First-principles data

With PBEsol, we obtain for CrAgTe4 (P2/m) (remark: not the ground state) a cell volume of 156.7 Å³, a number of atoms in the cell of 6 and a volume per atom of 26.12 Å³. Calculations on LaFeNi3Cu (P-6m2) with r2SCAN yield a cell volume (6 atoms) of 88.02 Å³. Calculations on Ba2RuFeO6 (I4/mmm) with r2SCAN yield a cell volume (Z = 2) of 259.3 Å³. Calculations on ScZrGe2 (Pmmn) with r2SCAN yield a cell volume (8 atoms) of 151.4 Å³. Calculations on YCo4Ge2 (P42/mnm) with r2SCAN yield a cell volume (Z = 2) of 198.0 Å³ and a volume per atom of 14.14 Å³. With HSE06, we obtain for Ba2Er2O5 (C2/m) a cell volume (18 atoms) of 308.2 Å³ and a volume per atom of 17.12 Å³. Calculations on PtGe15Te8Se8 (P1) with r2SCAN yield a cell volume (Z = 1) of 823.7 Å³. Calculations on Mg3Zn3Se4Te2 (P3m1) with PBEsol yield a cell volume of 314.5 Å³ and a number of atoms in the cell of 12. Calculations on Ta5WLi4 (Cmmm) with PBEsol yield a cell volume of 337.4 Å³, a number of atoms in the cell of 20 and a volume per atom of 16.87 Å³. Calculations on ordered Sn0.5Ge0.5S0.5Se0.5 (P2_1/m) with rev-vdW-DF2 yield a cell volume (8 atoms) of 193.5 Å³. Calculations on CsRb2ScF6 (Fm-3m) with MS0 yield a cell volume (Z = 4) of 881.7 Å³ and a volume per atom of 22.04 Å³. Calculations on Cs2RbPaF8 (I-4m2) with r2SCAN yield a cell volume of 512.6 Å³ and a number of formula units Z of 2. With PBEsol, we obtain for Heusler LiAg2Sn (Fm-3m) a cell volume of 280.8 Å³ and a number of atoms in the cell of 16. Calculations on K2ZrGe2O7 (C2/c) with r2SCAN yield a cell volume (48 atoms) of 695.0 Å³. Calculations on wurtzite magnesium telluride with PBEsol yield a cell volume of 133.6 Å³, a number of formula units Z of 2 and a volume per atom of 33.41 Å³. Calculations on titania (Fd-3m) with r2SCAN-L yield a cell volume of 584.6 Å³ and a number of atoms in the cell of 24. With r2SCAN, we obtain for Al2V2O7 (P-1) a cell volume of 205.9 Å³ and a number of atoms in the cell of 22. With r2SCAN, we obtain for o-diphosphorus pentoxide a cell volume of 708.4 Å³ and a number of formula units Z of 8. Calculations on MgPd8Pt2 (C2/m) with r2SCAN yield a cell volume of 330.4 Å³ and a number of formula units Z of 2. Calculations on discandium carbide (P6_3/mmc) with PBEsol yield a cell volume of 105.7 Å³ and a number of formula units Z of 2. Calculations on CaMgAl4 (F-43m) with revTPSS yield a cell volume (Z = 4) of 477.2 Å³. Calculations on CaNi2Ga (R-3m) with MS1 yield a cell volume (hexagonal axes, Z = 3) of 215.3 Å³. With PET-OMat-S (machine-learned potential), we obtain for GaAl2Ge (R3m) a cell volume (hexagonal axes) of 233.6 Å³ and a number of atoms in the cell of 12. With r2SCAN+SOC, we obtain for LuPb2 (I4/mmm) a cell volume (Z = 2) of 166.7 Å³. With r2SCAN, we obtain for rocksalt niobium mononitride a cell volume (Z = 4) of 85.76 Å³. With PBEsol, we obtain for RuNi2Cu (R3m) a cell volume (hexagonal axes, Z = 3) of 138.5 Å³. With PBE, we obtain for K2MgTiSe4 (Fddd) a cell volume (64 atoms) of 2096 Å³. Calculations on MgLi2SiS4 (I-42m) with LDA yield a cell volume of 307.3 Å³ and a number of atoms in the cell of 16. Calculations on titanium monosilicide (Cmmm) with WC yield a cell volume (4 atoms) of 57.07 Å³ and a volume per atom of 14.27 Å³. With HSEsol, we obtain for Cu8FeGa7O16 (P1) a cell volume (32 atoms) of 368.0 Å³ and a volume per atom of 11.50 Å³. Calculations on MgCdZnTeO6 (R3) with PBEsol yield a cell volume (hexagonal axes, 30 atoms) of 339.4 Å³. With optB88-vdW, we obtain for CrNi4 (I4/m) a cell volume (10 atoms) of 107.9 Å³ and a volume per atom of 10.79 Å³.